{"formula": "CaLa2Bi2", "sg": "P4/mbm, no. 127", "xc": "r2SCAN", "mass of Al taken up in step 1 relative to initial sample mass [%]": 2.2}